K4TcO5 [I4] by r²SCAN -> effective density of valence states at 300 K 1.1e+21 per cm³, distance to the next valence band of its spin 1.70 eV, distance to the valence top of the other spin 1.45 eV
Rb2HgNpCl6 [R-3] by r2SCAN+rVV10 -> effective density of valence states at 300 K 3.3e+19 per cm³, distance to the next valence band of its spin 0.50 eV, distance to the valence top of the other spin 0.13 eV
AgWCl6 [P-1] by r2SCAN+U+rVV10 -> effective density of valence states at 300 K 2.7e+19 per cm³, distance to the next valence band of its spin 0.99 eV, distance to the valence top of the other spin 0.62 eV
Mn3Fe(PO4)4 [Cm] by r2SCAN+U -> effective density of valence states at 300 K 1.6e+20 per cm³, distance to the next valence band of its spin 0.17 eV, distance to the valence top of the other spin 0.00 eV